{"compound": "Bi2Se3", "space_group": "P21/m", "method": "r2SCAN+rVV10", "elastic stiffness constant C11 [GPa]": 41.2, "elastic stiffness constant C12 [GPa]": 19.3, "elastic stiffness constant C13 [GPa]": 21.3, "elastic stiffness constant C22 [GPa]": 74.1, "elastic stiffness constant C23 [GPa]": 22.3, "elastic stiffness constant C33 [GPa]": 51.4}
{"compound": "GaGeSe₃", "space_group": "P3̄1m", "method": "r2SCAN+rVV10", "elastic stiffness constant C11 [GPa]": 121, "elastic stiffness constant C12 [GPa]": 42.5, "elastic stiffness constant C13 [GPa]": 8.8, "elastic stiffness constant C33 [GPa]": 33.1, "elastic stiffness constant C44 [GPa]": 5.4, "elastic stiffness constant C15 [GPa]": 1.6}
{"compound": "SrV₆O₁₁", "space_group": "P2₁/m", "method": "r2SCAN+U", "elastic stiffness constant C11 [GPa]": 340, "elastic stiffness constant C12 [GPa]": 118, "elastic stiffness constant C13 [GPa]": 157, "elastic stiffness constant C22 [GPa]": 309, "elastic stiffness constant C23 [GPa]": 123, "elastic stiffness constant C33 [GPa]": 312}
{"compound": "Ca₃Pd₄In₂", "space_group": "C2/m", "method": "r2SCAN meta-GGA", "elastic stiffness constant C11 [GPa]": 66.0, "elastic stiffness constant C12 [GPa]": 44.8, "elastic stiffness constant C13 [GPa]": 45.6, "elastic stiffness constant C22 [GPa]": 123, "elastic stiffness constant C23 [GPa]": 65.3, "elastic stiffness constant C33 [GPa]": 104}
{"compound": "Ag5ZnAl6", "space_group": "C2/m", "method": "r2SCAN meta-GGA", "elastic stiffness constant C44 [GPa]": 35.6, "elastic stiffness constant C55 [GPa]": 35.5, "elastic stiffness constant C66 [GPa]": 20.9, "elastic stiffness constant C15 [GPa]": 11.9, "elastic stiffness constant C25 [GPa]": -13.9, "elastic stiffness constant C35 [GPa]": -3.3}
{"compound": "C₇H₅N₄Tl", "space_group": "C2/c", "method": "r2SCAN+rVV10", "elastic stiffness constant C44 [GPa]": 3.0, "elastic stiffness constant C55 [GPa]": 4.7, "elastic stiffness constant C66 [GPa]": 6.0, "elastic stiffness constant C15 [GPa]": 0.4, "elastic stiffness constant C25 [GPa]": 1.9, "elastic stiffness constant C35 [GPa]": 0.8}
{"compound": "Ag₅TeO₆", "space_group": "C2/m", "method": "r2SCAN meta-GGA", "remark": "elastically unstable", "elastic stiffness constant C44 [GPa]": -8.7, "elastic stiffness constant C55 [GPa]": 18.0, "elastic stiffness constant C66 [GPa]": -5.4, "elastic stiffness constant C15 [GPa]": 11.2, "elastic stiffness constant C25 [GPa]": 1.7, "elastic stiffness constant C35 [GPa]": 12.1}
{"compound": "Sc5HfPd6", "space_group": "Immm", "method": "r2SCAN meta-GGA", "elastic stiffness constant C11 [GPa]": 182, "elastic stiffness constant C12 [GPa]": 101, "elastic stiffness constant C13 [GPa]": 94.6, "elastic stiffness constant C22 [GPa]": 167, "elastic stiffness constant C23 [GPa]": 102, "elastic stiffness constant C33 [GPa]": 174}
{"compound": "Mg₃Ga₂S₆", "space_group": "R3", "method": "r2SCAN meta-GGA", "elastic stiffness constant C15 [GPa]": 0.4}
{"compound": "Ag₄HgGe₂S₇", "space_group": "Cc", "method": "r2SCAN meta-GGA", "elastic stiffness constant C46 [GPa]": 0.3}
{"compound": "Ti₃NbB₄", "space_group": "Pm", "method": "r2SCAN meta-GGA", "elastic stiffness constant C44 [GPa]": 240, "elastic stiffness constant C55 [GPa]": 190, "elastic stiffness constant C66 [GPa]": 211, "elastic stiffness constant C15 [GPa]": 1.1, "elastic stiffness constant C25 [GPa]": -4.6, "elastic stiffness constant C35 [GPa]": -6.5}
{"compound": "AuSbF6", "space_group": "P-1", "method": "r2SCAN meta-GGA", "elastic stiffness constant C45 [GPa]": -2.0, "elastic stiffness constant C46 [GPa]": 1.4, "elastic stiffness constant C56 [GPa]": 4.5}
{"compound": "C₈H₅F₃N₂", "space_group": "P3₂", "method": "r2SCAN+rVV10", "elastic stiffness constant C11 [GPa]": 20.6, "elastic stiffness constant C12 [GPa]": 6.8, "elastic stiffness constant C13 [GPa]": 8.6, "elastic stiffness constant C33 [GPa]": 14.3, "elastic stiffness constant C44 [GPa]": 4.4, "elastic stiffness constant C14 [GPa]": -3.1}
{"compound": "HfIr7", "space_group": "Fm-3m", "method": "r2SCAN meta-GGA", "elastic stiffness constant C11 [GPa]": 541, "elastic stiffness constant C12 [GPa]": 232, "elastic stiffness constant C44 [GPa]": 255}
{"compound": "YPd₅In₂", "space_group": "I4/mmm", "method": "r2SCAN meta-GGA", "elastic stiffness constant C11 [GPa]": 183, "elastic stiffness constant C12 [GPa]": 96.9, "elastic stiffness constant C13 [GPa]": 117, "elastic stiffness constant C33 [GPa]": 177, "elastic stiffness constant C44 [GPa]": 72.0, "elastic stiffness constant C66 [GPa]": 54.9}
{"compound": "Nb₄Fe₂N", "space_group": "Fd3̄m", "method": "r2SCAN meta-GGA", "elastic stiffness constant C11 [GPa]": 367, "elastic stiffness constant C12 [GPa]": 133, "elastic stiffness constant C44 [GPa]": 105}
{"compound": "Si₂TeSe₃", "space_group": "Cm", "method": "r2SCAN+rVV10", "elastic stiffness constant C46 [GPa]": 3.2}
{"compound": "La₃NiGe₃", "space_group": "C2/m", "method": "r2SCAN meta-GGA", "elastic stiffness constant C44 [GPa]": 54.1, "elastic stiffness constant C55 [GPa]": 26.9, "elastic stiffness constant C66 [GPa]": 34.3, "elastic stiffness constant C15 [GPa]": -7.4, "elastic stiffness constant C25 [GPa]": 8.1, "elastic stiffness constant C35 [GPa]": 1.4}
{"compound": "CaLaFeTiO₆", "space_group": "Pc", "method": "r2SCAN+U", "elastic stiffness constant C11 [GPa]": 313, "elastic stiffness constant C12 [GPa]": 126, "elastic stiffness constant C13 [GPa]": 132, "elastic stiffness constant C22 [GPa]": 285, "elastic stiffness constant C23 [GPa]": 119, "elastic stiffness constant C33 [GPa]": 301}
{"compound": "CsSnSe₃", "space_group": "P1̄", "method": "r2SCAN+rVV10", "elastic stiffness constant C45 [GPa]": 3.3, "elastic stiffness constant C46 [GPa]": -0.5, "elastic stiffness constant C56 [GPa]": 1.2}
{"compound": "WPt", "space_group": "Pmma", "method": "r2SCAN meta-GGA", "elastic stiffness constant C44 [GPa]": 132, "elastic stiffness constant C55 [GPa]": 162, "elastic stiffness constant C66 [GPa]": 123}
{"compound": "NiPt", "space_group": "P1̄", "method": "r2SCAN meta-GGA", "elastic stiffness constant C24 [GPa]": -3.7, "elastic stiffness constant C25 [GPa]": 22.2, "elastic stiffness constant C26 [GPa]": 6.6, "elastic stiffness constant C34 [GPa]": -0.5, "elastic stiffness constant C35 [GPa]": -11.8, "elastic stiffness constant C36 [GPa]": 11.3}
{"compound": "C₂₃H₃₄O₃", "space_group": "P1", "method": "r2SCAN+rVV10", "elastic stiffness constant C45 [GPa]": -2.2, "elastic stiffness constant C46 [GPa]": -1.1, "elastic stiffness constant C56 [GPa]": 0.0}
{"compound": "Hf3NbAl8", "space_group": "R3m", "method": "r2SCAN meta-GGA", "elastic stiffness constant C11 [GPa]": 266, "elastic stiffness constant C12 [GPa]": 63.4, "elastic stiffness constant C13 [GPa]": 69.1, "elastic stiffness constant C33 [GPa]": 260, "elastic stiffness constant C44 [GPa]": 107, "elastic stiffness constant C14 [GPa]": 8.1}
{"compound": "Sc3Co2Ru", "space_group": "P4/mmm", "method": "r2SCAN meta-GGA", "elastic stiffness constant C11 [GPa]": 220, "elastic stiffness constant C12 [GPa]": 55.7, "elastic stiffness constant C13 [GPa]": 59.0, "elastic stiffness constant C33 [GPa]": 223, "elastic stiffness constant C44 [GPa]": 52.4, "elastic stiffness constant C66 [GPa]": 59.9}
{"compound": "Mg₅GaSn", "space_group": "P4/mmm", "method": "r2SCAN meta-GGA", "elastic stiffness constant C11 [GPa]": 89.7, "elastic stiffness constant C12 [GPa]": 16.5, "elastic stiffness constant C13 [GPa]": 35.6, "elastic stiffness constant C33 [GPa]": 72.4, "elastic stiffness constant C44 [GPa]": 23.1, "elastic stiffness constant C66 [GPa]": 19.1}
{"compound": "Sc₂MnSi₂", "space_group": "P4/mbm", "method": "r2SCAN meta-GGA", "elastic stiffness constant C11 [GPa]": 173, "elastic stiffness constant C12 [GPa]": 33.6, "elastic stiffness constant C13 [GPa]": 69.4, "elastic stiffness constant C33 [GPa]": 196, "elastic stiffness constant C44 [GPa]": 101, "elastic stiffness constant C66 [GPa]": 93.3}
{"compound": "Y₄Co₂Zn₃", "space_group": "P2/m", "method": "r2SCAN meta-GGA", "elastic stiffness constant C46 [GPa]": -10.0}
{"compound": "CuAu₂Sn₄", "space_group": "C2/m", "method": "r2SCAN meta-GGA", "elastic stiffness constant C46 [GPa]": 9.8}
{"compound": "Ag₂CuSbS₄", "space_group": "I4̄2m", "method": "r2SCAN meta-GGA", "elastic stiffness constant C11 [GPa]": 71.9, "elastic stiffness constant C12 [GPa]": 52.6, "elastic stiffness constant C13 [GPa]": 55.4, "elastic stiffness constant C33 [GPa]": 86.7, "elastic stiffness constant C44 [GPa]": 22.3, "elastic stiffness constant C66 [GPa]": 28.9}
{"compound": "ZnNiP₂O₇", "space_group": "P1̄", "method": "r2SCAN+U", "elastic stiffness constant C44 [GPa]": 49.5, "elastic stiffness constant C55 [GPa]": 62.2, "elastic stiffness constant C66 [GPa]": 71.1, "elastic stiffness constant C14 [GPa]": 4.3, "elastic stiffness constant C15 [GPa]": 27.8, "elastic stiffness constant C16 [GPa]": -2.2}
{"compound": "In₄As₃Te", "space_group": "I4̄2m", "method": "r2SCAN+rVV10", "elastic stiffness constant C11 [GPa]": 57.6, "elastic stiffness constant C12 [GPa]": 39.7, "elastic stiffness constant C13 [GPa]": 40.8, "elastic stiffness constant C33 [GPa]": 60.3, "elastic stiffness constant C44 [GPa]": 9.2, "elastic stiffness constant C66 [GPa]": 9.9}